{"formula": "SrRu2P2", "sg": "I4/mmm", "xc": "r2SCAN", "volume of the conventional unit cell [Å³]": 184.4, "number of formula units Z": 2, "volume per atom [Å³]": 18.44}